First-principles data

Q: What does HSE06 hybrid DFT give for monoclinic V₅Ta in P2/m (remark: doubtful: it relaxed to a cell whose proportions differ from the given one's by over 8%)?
A: The unit cell volume (Z = 1) is 83.89 Å³.

Task: estimate the DFT (PBE) result for hexagonal Ni₉Ti₃Dy₂As₇ in P6̄.
Answer: unit cell volume (21 atoms) 303.0 Å³

Task: estimate the DFT (PBEsol) result for orthorhombic Ti₂Hf₄SiGe₃ in Amm2.
Answer: cell volume V 346.9 Å³ and number of formula units Z 2

Task: estimate the PET-OMat-S (machine-learned potential) result for In3Te2S2 in P-1.
Answer: conventional cell volume 192.9 Å³ and number of atoms in the cell 7

Q: What does r2SCAN meta-GGA give for tetragonal IrCuBa₂O₆ in I4/m?
A: The cell volume V (Z = 2) is 266.4 Å³ and the volume per atom is 13.32 Å³.

Task: estimate the r2SCAN meta-GGA result for PbBiO4 in Cmmm.
Answer: conventional cell volume (Z = 2) 176.6 Å³

Q: What does HSE06 hybrid DFT give for chalcopyrite AgGaSe2 in I-42d?
A: The conventional cell volume is 402.1 Å³ and the number of formula units Z is 4.

Task: estimate the r2SCAN+D3(BJ)+SOC result for rhombohedral MoSSe in R3m.
Answer: unit-cell volume (hexagonal axes, 18 atoms) 344.2 Å³ and volume per atom 19.12 Å³

Q: What does DFT (PBEsol) give for trigonal GaPbTlBr₆ in P3?
A: The unit cell volume is 289.4 Å³ and the number of atoms in the cell is 9.

Task: estimate the r2SCAN meta-GGA result for orthorhombic Ru₂Os₃CrV₆ in Immm.
Answer: cell volume V (Z = 2) 317.6 Å³

Task: estimate the r2SCAN meta-GGA result for NbCoSi in P-62m.
Answer: unit cell volume (Z = 3) 119.2 Å³ and volume per atom 13.24 Å³

Task: estimate the r2SCAN meta-GGA result for NiAgCu2 in I4/mmm.
Answer: unit-cell volume 100.7 Å³ and number of formula units Z 2